First-principles data

Q: What does r²SCAN give for BaTi2P2 in I4/mmm, no. 139?
A: The basal-plane resistivity due to electron-phonon scattering at 300 K is 34.00 μΩ-cm, the phonon contribution to the c-axis resistivity at 300 K is 73.77 μΩ-cm, the electron-phonon coupling constant λ is 0.502 and the electron MFP at 300 K is 3.921 nm.

Task: estimate the r²SCAN result for La3WO6(BO3) in P63 (remark: signs depend on the cell's orientation).
Answer: linear electrooptic coefficient r33 (electronic only) 0.17 pm/V, linear electrooptic coefficient r13 (electronic only) -0.11 pm/V, linear electrooptic coefficient r51 (electronic only) -0.11 pm/V and linear electrooptic coefficient r41 (electronic only) 0.00 pm/V

Q: What does r²SCAN give for TiVW in P-1, no. 2?
A: The ΔEf is 0.02 eV/atom.

Task: estimate the r²SCAN result for CaZrIr2Al in I-4m2, no. 119.
Answer: B0 127 GPa

Task: estimate the r2SCAN with spin–orbit coupling result for holes in Mg2Cd3Se5 in I-4m2.
Answer: Seebeck coefficient at 900 K and a carrier concentration of 1e+18 cm⁻³ 705 μV K⁻¹, Seebeck coefficient at 900 K and a carrier concentration of 1e+19 cm⁻³ 507 μV K⁻¹, Seebeck coefficient at 900 K and a carrier concentration of 1e+20 cm⁻³ 314 μV K⁻¹ and Seebeck coefficient at 900 K and a carrier concentration of 1e+21 cm⁻³ 147 μV K⁻¹

Q: What does r²SCAN give for Rb3KSn2I12 in P1, no. 1?
A: The average distance d_avg from Rb to the 8 nearest atoms is 3.847 Å.

Task: estimate the GGA-PBEsol result for Heusler Co2MnSn.
Answer: ρph(300 K) along the most conductive axis 8.07 μΩ-cm, average phonon-limited current spin polarization 75 %, unsigned mean current spin polarisation with phonon scattering alone 75 % and maximum current spin polarization in any direction (electron–phonon scattering only) 75 %

Task: estimate the DFT-LDA result for C6Br6 in P21/c, no. 14 (biaxially strained by +0.75% in the (100) plane).
Answer: calculated energy gap 2.42 eV